First-principles data

triclinic Ba2PN3 (space group P-1) by r²SCAN → vibrational entropy (50 K) 19.2 J/(mol K), vibrational entropy (100 K) 52.8 J/(mol K), vibrational entropy (200 K) 106.2 J/(mol K), vibrational entropy (298 K) 147.0 J/(mol K), vibrational entropy (600 K) 235.2 J/(mol K), vibrational entropy (1000 K) 307.2 J/(mol K)
AgCuZnSnSe4 (space group I-4) by r²SCAN+rVV10 → vibrational entropy (50 K) 57.6 J/(mol K), vibrational entropy (100 K) 134.4 J/(mol K), vibrational entropy (200 K) 248.8 J/(mol K), vibrational entropy (298 K) 323.2 J/(mol K), vibrational entropy (600 K) 459.2 J/(mol K), vibrational entropy (1000 K) 560.8 J/(mol K)
monoclinic NaY(PO4)F (space group C2/m) by r²SCAN → vibrational entropy (50 K) 9.6 J/(mol K), vibrational entropy (100 K) 41.6 J/(mol K), vibrational entropy (200 K) 106.4 J/(mol K), vibrational entropy (298 K) 159.2 J/(mol K), vibrational entropy (600 K) 273.6 J/(mol K), vibrational entropy (1000 K) 368.8 J/(mol K)
orthorhombic gallium arsenate (GaAsO4) (space group C2221) by r²SCAN → vibrational entropy (50 K) 13.2 J/(mol K), vibrational entropy (100 K) 37.2 J/(mol K), vibrational entropy (200 K) 82.8 J/(mol K), vibrational entropy (298 K) 120.6 J/(mol K), vibrational entropy (600 K) 205.2 J/(mol K), vibrational entropy (1000 K) 276.0 J/(mol K)
MnSc2VO6 (space group P1) by r²SCAN+U → vibrational entropy (50 K) 6 J/(mol K), vibrational entropy (100 K) 32 J/(mol K), vibrational entropy (200 K) 105 J/(mol K), vibrational entropy (298 K) 174 J/(mol K), vibrational entropy (600 K) 324 J/(mol K), vibrational entropy (1000 K) 446 J/(mol K)
triclinic IrP3O9 (space group P-1) by r²SCAN → vibrational entropy (50 K) 14 J/(mol K), vibrational entropy (100 K) 48 J/(mol K), vibrational entropy (200 K) 124 J/(mol K), vibrational entropy (298 K) 192 J/(mol K), vibrational entropy (600 K) 359 J/(mol K), vibrational entropy (1000 K) 506 J/(mol K)
trigonal Sr3Mn2TiO9 (space group P-3m1) by r²SCAN+U → vibrational entropy (50 K) 14 J/(mol K), vibrational entropy (100 K) 66 J/(mol K), vibrational entropy (200 K) 189 J/(mol K), vibrational entropy (298 K) 297 J/(mol K), vibrational entropy (600 K) 525 J/(mol K), vibrational entropy (1000 K) 708 J/(mol K)
orthorhombic Cs2P2S6 (space group Immm) by r²SCAN+rVV10 → vibrational entropy (50 K) 63 J/(mol K), vibrational entropy (100 K) 141 J/(mol K), vibrational entropy (200 K) 256 J/(mol K), vibrational entropy (298 K) 338 J/(mol K), vibrational entropy (600 K) 499 J/(mol K), vibrational entropy (1000 K) 623 J/(mol K)
hexagonal Gd2CBr (space group P63/mmc) by r²SCAN → vibrational entropy (50 K) 16.4 J/(mol K), vibrational entropy (100 K) 50.8 J/(mol K), vibrational entropy (200 K) 102.4 J/(mol K), vibrational entropy (298 K) 137.6 J/(mol K), vibrational entropy (600 K) 204.4 J/(mol K), vibrational entropy (1000 K) 254.8 J/(mol K)
γ-Zn3(PO4)2 (space group P21/c) by r²SCAN → vibrational entropy (50 K) 21 J/(mol K), vibrational entropy (100 K) 70 J/(mol K), vibrational entropy (200 K) 165 J/(mol K), vibrational entropy (298 K) 244 J/(mol K), vibrational entropy (600 K) 422 J/(mol K), vibrational entropy (1000 K) 575 J/(mol K); vs experiment: Zn3(PO4)2 (phase not stated): standard entropy = 237 J/(mol K) (298 K)
orthorhombic HfTi3N4 (space group Cmmm) by r²SCAN → vibrational entropy (50 K) 4.8 J/(mol K), vibrational entropy (100 K) 27.2 J/(mol K), vibrational entropy (200 K) 86.4 J/(mol K), vibrational entropy (298 K) 140.0 J/(mol K), vibrational entropy (600 K) 259.2 J/(mol K), vibrational entropy (1000 K) 356.0 J/(mol K)
trigonal Sc6Sn2O (space group P-3m1) by r²SCAN → vibrational entropy (50 K) 19.8 J/(mol K), vibrational entropy (100 K) 81.9 J/(mol K), vibrational entropy (200 K) 194.4 J/(mol K), vibrational entropy (298 K) 274.5 J/(mol K), vibrational entropy (600 K) 424.8 J/(mol K), vibrational entropy (1000 K) 538.2 J/(mol K)
rhombohedral sodium hexanitrorhodate(III) (Na3Rh(NO2)6) (space group R-3m) by r²SCAN → vibrational entropy (50 K) 40 J/(mol K), vibrational entropy (100 K) 136 J/(mol K), vibrational entropy (200 K) 315 J/(mol K), vibrational entropy (298 K) 449 J/(mol K), vibrational entropy (600 K) 739 J/(mol K), vibrational entropy (1000 K) 990 J/(mol K)
orthorhombic Cs2LiVS4 (space group Fddd) by r²SCAN+rVV10 → vibrational entropy (50 K) 56.0 J/(mol K), vibrational entropy (100 K) 122.4 J/(mol K), vibrational entropy (200 K) 218.4 J/(mol K), vibrational entropy (298 K) 285.6 J/(mol K), vibrational entropy (600 K) 416.0 J/(mol K), vibrational entropy (1000 K) 516.0 J/(mol K)
rhombohedral Sc5Hf3N8 (space group R-3m) by r²SCAN → vibrational entropy (50 K) 10 J/(mol K), vibrational entropy (100 K) 51 J/(mol K), vibrational entropy (200 K) 165 J/(mol K), vibrational entropy (298 K) 272 J/(mol K), vibrational entropy (600 K) 512 J/(mol K), vibrational entropy (1000 K) 706 J/(mol K)
K2B12H12 (space group Fm-3) by r²SCAN → vibrational entropy (50 K) 34 J/(mol K), vibrational entropy (100 K) 86 J/(mol K), vibrational entropy (200 K) 161 J/(mol K), vibrational entropy (298 K) 239 J/(mol K), vibrational entropy (600 K) 478 J/(mol K), vibrational entropy (1000 K) 728 J/(mol K)
tetragonal La2InGe2 (space group P4/mbm) by r²SCAN → vibrational entropy (50 K) 34.5 J/(mol K), vibrational entropy (100 K) 92.0 J/(mol K), vibrational entropy (200 K) 169.0 J/(mol K), vibrational entropy (298 K) 217.0 J/(mol K), vibrational entropy (600 K) 303.0 J/(mol K), vibrational entropy (1000 K) 366.5 J/(mol K)
cubic cesium hexafluoromanganate(IV) (Cs2MnF6) (space group Fm-3m) by r²SCAN+U → vibrational entropy (50 K) 52.2 J/(mol K), vibrational entropy (100 K) 117.0 J/(mol K), vibrational entropy (200 K) 213.3 J/(mol K), vibrational entropy (298 K) 284.4 J/(mol K), vibrational entropy (600 K) 427.5 J/(mol K), vibrational entropy (1000 K) 539.1 J/(mol K)
monoclinic Ba2ZnSbAs (space group P21/m) by r²SCAN+rVV10 → vibrational entropy (50 K) 43.5 J/(mol K), vibrational entropy (100 K) 103.0 J/(mol K), vibrational entropy (200 K) 180.0 J/(mol K), vibrational entropy (298 K) 228.0 J/(mol K), vibrational entropy (600 K) 314.0 J/(mol K), vibrational entropy (1000 K) 377.5 J/(mol K)
tetragonal Ba6Zn6ZrS14 (space group I4/mcm) by r²SCAN+rVV10 → vibrational entropy (50 K) 122 J/(mol K), vibrational entropy (100 K) 343 J/(mol K), vibrational entropy (200 K) 691 J/(mol K), vibrational entropy (298 K) 934 J/(mol K), vibrational entropy (600 K) 1385 J/(mol K), vibrational entropy (1000 K) 1725 J/(mol K)
cubic cesium hexafluorogermanate (Cs2GeF6) (space group Fm-3m) by r²SCAN → vibrational entropy (50 K) 54.0 J/(mol K), vibrational entropy (100 K) 118.8 J/(mol K), vibrational entropy (200 K) 216.0 J/(mol K), vibrational entropy (298 K) 287.1 J/(mol K), vibrational entropy (600 K) 430.2 J/(mol K), vibrational entropy (1000 K) 541.8 J/(mol K)
monoclinic palladium(II) bromide (PdBr2) (space group C2/c) by r²SCAN+rVV10 → vibrational entropy (50 K) 24.6 J/(mol K), vibrational entropy (100 K) 54.6 J/(mol K), vibrational entropy (200 K) 97.5 J/(mol K), vibrational entropy (298 K) 125.4 J/(mol K), vibrational entropy (600 K) 176.4 J/(mol K), vibrational entropy (1000 K) 214.2 J/(mol K); vs experiment: PdBr2 (monoclinic, P21/c): standard entropy = 140 J/(mol K)
cubic Na6(SO4)2ClF (space group Fm-3m) by r²SCAN → vibrational entropy (50 K) 29 J/(mol K), vibrational entropy (100 K) 117 J/(mol K), vibrational entropy (200 K) 281 J/(mol K), vibrational entropy (298 K) 405 J/(mol K), vibrational entropy (600 K) 666 J/(mol K), vibrational entropy (1000 K) 880 J/(mol K)
Ni7Pt (space group Fm-3m) by r²SCAN → vibrational entropy (50 K) 12.8 J/(mol K), vibrational entropy (100 K) 61.6 J/(mol K), vibrational entropy (200 K) 160.8 J/(mol K), vibrational entropy (298 K) 232.0 J/(mol K), vibrational entropy (600 K) 365.6 J/(mol K), vibrational entropy (1000 K) 466.4 J/(mol K)